Computed values

Formula & Symmetry & Theory & Remark & Result & lab value \\
\hline
Ca3Mn2O8 & R-3m, no. 166 & r2SCAN+U & - & distance to the convex hull 102 meV/atom; density 3.69 g cm⁻³ & - \\
FeGa2O4 & I41/amd, no. 141 & r2SCAN+U & - & distance to the convex hull 0.0 meV/atom; density 5.82 g cm⁻³ & - \\
MgInF3 & Pm-3m & r2SCAN & - & distance to the convex hull 95 meV/atom; E_coh 4.30 eV atom⁻¹; density 4.82 g cm⁻³ & - \\
SrIrIO6 & P312, no. 149 & r2SCAN & - & distance to the convex hull 65 meV/atom; E_coh 4.25 eV atom⁻¹; density 6.49 g cm⁻³; formation enthalpy with spin-orbit coupling -1.225 eV atom⁻¹ & - \\
C32H36N8O2Tl2 & P-1, no. 2 & r2SCAN+rVV10 & - & distance to the convex hull 246 meV/atom; E_coh 4.76 eV atom⁻¹; density 2.12 g cm⁻³; formation enthalpy with spin-orbit coupling -0.013 eV atom⁻¹ & - \\
Ag8SF6 & R-3, no. 148 & r2SCAN & - & distance to the convex hull 11 meV/atom; E_coh 3.05 eV atom⁻¹; density 7.02 g cm⁻³ & - \\
AgSc2PuO8 & C2/m, no. 12 & r2SCAN & - & distance to the convex hull 90 meV/atom; E_coh 5.52 eV atom⁻¹; density 6.18 g cm⁻³; formation enthalpy with spin-orbit coupling -2.498 eV atom⁻¹ & - \\
Na2CuMgCl5 & Cmc21, no. 36 & r2SCAN & - & distance to the convex hull 38 meV/atom; E_coh 3.34 eV atom⁻¹; density 2.67 g cm⁻³ & - \\
GaTeS3 & P21/c & r2SCAN+rVV10 & - & distance to the convex hull 53 meV/atom; E_coh 3.31 eV atom⁻¹; density 3.88 g cm⁻³; formation enthalpy with spin-orbit coupling -0.351 eV atom⁻¹ & - \\
perovskite erbium manganite & - & r2SCAN+U & 4f levels left out & distance to the convex hull 21 meV/atom; density 8.07 g cm⁻³; net magnetisation without the 4f contribution 4 μB per formula unit & ErMnO3 (hexagonal, P63cm): density = 7.282 g/cm³ (X-ray diffraction) \\
Ba2GdMoO6 & C2/m, no. 12 & r2SCAN+U & - & distance to the convex hull 0.0 meV/atom; density 6.83 g cm⁻³ & - \\
Co3B7O13Br & F222, no. 22 & r2SCAN+U & - & distance to the convex hull 9 meV/atom; density 4.07 g cm⁻³ & - \\
YAsSe4 & P-1, no. 2 & r2SCAN+rVV10 & - & distance to the convex hull 97 meV/atom; E_coh 3.92 eV atom⁻¹; density 4.82 g cm⁻³ & - \\
Ba2InAsTe5 & Cmc21, no. 36 & r2SCAN+rVV10 & - & distance to the convex hull 26 meV/atom; E_coh 3.58 eV atom⁻¹; density 5.78 g cm⁻³; formation enthalpy with spin-orbit coupling -1.059 eV atom⁻¹ & - \\
RbAsSe3 & P21, no. 4 & r2SCAN+rVV10 & - & distance to the convex hull 0.0 meV/atom; E_coh 2.99 eV atom⁻¹; density 4.24 g cm⁻³ & - \\
TlCuF2 & P21/m, no. 11 & r2SCAN+rVV10 & - & distance to the convex hull 149 meV/atom; E_coh 3.60 eV atom⁻¹; density 7.18 g cm⁻³; formation enthalpy with spin-orbit coupling -1.492 eV atom⁻¹ & - \\
Ba2ZnSbO6 & R-3m & r2SCAN & - & distance to the convex hull 80 meV/atom; E_coh 4.65 eV atom⁻¹; density 6.42 g cm⁻³; formation enthalpy with spin-orbit coupling -2.134 eV atom⁻¹ & - \\
KLiSrBr4 & P21/m, no. 11 & r2SCAN+rVV10 & - & distance to the convex hull 39 meV/atom; E_coh 3.56 eV atom⁻¹; density 3.52 g cm⁻³ & - \\
Fr2SrF4 & I4/mmm & r2SCAN & - & distance to the convex hull 7 meV/atom; density 5.85 g cm⁻³; formation enthalpy with spin-orbit coupling -3.389 eV atom⁻¹ & - \\
CsTl2MnBr6 & P21/c, no. 14 & r2SCAN+U+rVV10 & - & distance to the convex hull 104 meV/atom; density 5.19 g cm⁻³; formation enthalpy with spin-orbit coupling -1.096 eV atom⁻¹ & - \\
RbBiHgTe3 & Cmcm, no. 63 & r2SCAN+rVV10 & - & distance to the convex hull 0.0 meV/atom; E_coh 2.49 eV atom⁻¹; density 6.88 g cm⁻³; formation enthalpy with spin-orbit coupling -0.514 eV atom⁻¹ & - \\
Tl2TeI8 & C2/m, no. 12 & r2SCAN+rVV10 & - & distance to the convex hull 84 meV/atom; E_coh 1.98 eV atom⁻¹; density 5.43 g cm⁻³; formation enthalpy with spin-orbit coupling -0.236 eV atom⁻¹ & - \\
Pb2Ir2O7 & Fd-3m & r2SCAN & - & distance to the convex hull 0.0 meV/atom; E_coh 4.72 eV atom⁻¹; density 11.16 g cm⁻³; formation enthalpy with spin-orbit coupling -1.064 eV atom⁻¹ & - \\
BiSb3Te6 & R-3m, no. 166 & r2SCAN+rVV10 & - & distance to the convex hull 0.0 meV/atom; E_coh 2.76 eV atom⁻¹; density 6.66 g cm⁻³; formation enthalpy with spin-orbit coupling -0.142 eV atom⁻¹ & - \\
C10H8N2O8 & P21/c, no. 14 & r2SCAN+rVV10 & - & distance to the convex hull 277 meV/atom; E_coh 5.09 eV atom⁻¹; density 1.84 g cm⁻³ & - \\
Sr2AlSbSe5 & Cmc21, no. 36 & r2SCAN+rVV10 & - & distance to the convex hull 12 meV/atom; E_coh 4.10 eV atom⁻¹; density 4.94 g cm⁻³; formation enthalpy with spin-orbit coupling -1.436 eV atom⁻¹ & - \\
NaAgSnSe3 & P21/m, no. 11 & r2SCAN+rVV10 & - & distance to the convex hull 41 meV/atom; E_coh 3.22 eV atom⁻¹; density 5.41 g cm⁻³; formation enthalpy with spin-orbit coupling -0.573 eV atom⁻¹ & - \\
TlGdMo2O8 & P-3m1, no. 164 & r2SCAN & - & distance to the convex hull 39 meV/atom; E_coh 5.73 eV atom⁻¹; density 4.76 g cm⁻³; formation enthalpy with spin-orbit coupling -2.372 eV atom⁻¹ & - \\
La3ScSe6 & Pnnm & r2SCAN+rVV10 & - & distance to the convex hull 0.0 meV/atom; E_coh 5.59 eV atom⁻¹; density 5.89 g cm⁻³ & - \\
Ca2YbRuO6 & P21/c, no. 14 & r2SCAN & - & distance to the convex hull 0.0 meV/atom; E_coh 5.59 eV atom⁻¹; density 6.00 g cm⁻³; formation enthalpy with spin-orbit coupling -2.654 eV atom⁻¹ & - \\
ordered Rb0.25Na0.5Li0.25F & Cmcm, no. 63 & r2SCAN & - & distance to the convex hull 22 meV/atom; E_coh 3.96 eV atom⁻¹; density 3.23 g cm⁻³ & - \\
alpha-Sr2VO4 & I4/mmm & r2SCAN+U & - & distance to the convex hull 0.0 meV/atom; density 5.16 g cm⁻³ & - \\